* amorphous Ni50B33Mo17: r2SCAN (remark: a learned potential made the glass) DOS(EF) 0.58 per eV per atom, bare linear-in-T coefficient of the electronic specific heat 1.7 ×10⁻⁴ k_B/K per atom
* a-Mo49Zr51: r2SCAN (remark: a learned potential made the glass) DOS(EF) 0.95 per eV per atom, bare linear-in-T coefficient of the electronic specific heat 2.6 ×10⁻⁴ k_B/K per atom
* a-Al22Cu15Zr63: r2SCAN (remark: a learned potential made the glass) DOS(EF) 0.86 per eV per atom, bare linear-in-T coefficient of the electronic specific heat 2.4 ×10⁻⁴ k_B/K per atom
* B2 MgTm (Pm-3m): r2SCAN Fermi-level density of states 1.10 per eV per atom, bare linear specific-heat coefficient γb 5.16 mJ/(mol K²), mass density 6.10 g/cm3
* EuCrAmSnO6 (F-43m): r2SCAN+U Fermi-level density of states 1.00 per eV per atom, bare linear specific-heat coefficient γb 23.5 mJ/(mol K²), mass density 8.87 g/cm3, SOC-corrected formation energy -2.631 eV atom⁻¹, D(EF) with spin-orbit interaction 1.12 per eV per atom
* a-Au5Ir40W55: r2SCAN (remark: a learned potential made the glass) DOS(EF) 0.64 per eV per atom, bare linear-in-T coefficient of the electronic specific heat 1.8 ×10⁻⁴ k_B/K per atom
* amorphous Ni50Al29B12Si9: r2SCAN (remark: a learned potential made the glass; some cells are partly ordered) DOS(EF) 0.34 per eV per atom, bare linear-in-T coefficient of the electronic specific heat 0.96 ×10⁻⁴ k_B/K per atom
* amorphous Cu57Ta37Zr6: r2SCAN (remark: a learned potential made the glass; the alloy has partly unmixed) DOS(EF) 0.63 per eV per atom, bare linear-in-T coefficient of the electronic specific heat 1.8 ×10⁻⁴ k_B/K per atom